Computed values

compound	symmetry	case	functional	mean radial displacement of the defect's first coordination shell (positive outward) [Å]	maximum host-atom displacement Δr<sub>max</sub> [Å]
Hf<sub>3</sub>Ti<sub>7</sub>Ga<sub>3</sub>Sb<sub>3</sub>	No. 189	neutral Hf<sub>Ga</sub>, 32-atom host supercell	r2SCAN	0.033	0.254
Y<sub>2</sub>ZnSb<sub>4</sub>	No. 115	neutral V<sub>Sb</sub> (site 2 of 3), 28-atom host supercell	r2SCAN	-0.047	0.135
LuScZrO<sub>5</sub>	No. 36	neutral V<sub>Sc</sub>, 32-atom host supercell	r2SCAN	0.205	0.358
MoPt<sub>2</sub>Si<sub>3</sub>	No. 26	neutral Pt<sub>Si</sub> (next to 4 Mo and 2 Pt), 24-atom host supercell	r2SCAN	0.096	0.228